Calculated properties

PET-MAD-S 1.6+D3(BJ) (machine-learned potential) run on InScO3 (indium scandium oxide) [R32] finished: unit cell volume (hexagonal axes) = 363.9 Å³, number of formula units Z = 6
DFT (PBEsol) run on Sc4RhCo2Hg [R-3m] finished: unit cell volume (hexagonal axes) = 399.3 Å³, number of atoms in the cell = 24, volume per atom = 16.64 Å³
DFT (PBEsol) run on CuInSn intermetallic [R3m] finished: unit cell volume (hexagonal axes, Z = 3) = 188.2 Å³, volume per atom = 20.91 Å³
DFT (PBE) run on rock-salt niobium nitride finished: unit cell volume (Z = 4) = 86.29 Å³
r2SCAN+U run on Li5CuFe2O8 (lithium copper iron oxide) [P2] finished: unit cell volume = 136.6 Å³, number of atoms in the cell = 16
SevenNet-l3i5 (machine-learned potential) run on Hf3ZrO8 [I-42m] finished: unit cell volume = 273.3 Å³, number of formula units Z = 2, volume per atom = 11.39 Å³
r2SCAN meta-GGA run on Zr2TiCo3Cu6 intermetallic [Fmmm] finished: unit cell volume (48 atoms) = 621.4 Å³
DFT (PBEsol) run on Rh3CuZn2 intermetallic [Cmmm] finished: unit cell volume (24 atoms) = 310.8 Å³
DFT-LDA run on ZnGeSe [P3m1] finished: unit cell volume = 57.24 Å³, number of formula units Z = 1
DFT (PBEsol) run on elpasolite Cs2KAlF6 [Fm-3m] finished: unit cell volume (40 atoms) = 689.5 Å³
r2SCAN meta-GGA run on rock-salt cadmium telluride finished: unit cell volume (8 atoms) = 225.3 Å³
AM05 run on Ti2Mo2Ge3Si5 [Amm2] finished: unit cell volume = 337.3 Å³, number of atoms in the cell = 24
r2SCAN meta-GGA run on GdFeNi2Cu2 intermetallic [Cmmm] finished: unit cell volume (12 atoms) = 171.0 Å³
r2SCAN meta-GGA run on CuPdSbS3 [P212121] finished: unit cell volume = 481.7 Å³, number of formula units Z = 4, volume per atom = 20.07 Å³
r2SCAN+D3(BJ) run on Hf4ZrS2Se8 [P3m1] finished: unit cell volume = 370.2 Å³, number of formula units Z = 1
SevenNet-l3i5 (machine-learned potential) run on ordered Sr2Mg0.5Cd0.5PAs [Pm] finished: unit cell volume (10 atoms) = 287.3 Å³, volume per atom = 28.73 Å³
DFT (PBEsol) run on defect chalcopyrite ZnGa2Se4 [I-4] finished: unit cell volume (14 atoms) = 331.1 Å³, volume per atom = 23.65 Å³
DFT (PBEsol) run on BaPb2P2 [P-3m1] finished: unit cell volume (5 atoms) = 149.6 Å³
r2SCAN+rVV10 run on rock-salt ZrSe [Fm-3m] finished: unit cell volume (Z = 4) = 162.3 Å³
r2SCAN meta-GGA run on fluorite-type strontium chloride [Fm-3m] finished: unit cell volume = 342.2 Å³, number of formula units Z = 4
r2SCAN+D3(BJ) run on rubidium hydrosulfide [I4/m] finished: unit cell volume = 531.0 Å³, number of atoms in the cell = 24
EAM (force field) run on W2Ti intermetallic [Cmmm] finished: unit cell volume = 196.4 Å³, number of atoms in the cell = 12, volume per atom = 16.37 Å³
DFT (PBEsol) run on BaSrGeAs2 [P21] finished: unit cell volume (Z = 4) = 574.3 Å³
DFT (PBE) run on CSi7 [P-4m2] finished: unit cell volume (Z = 1) = 140.9 Å³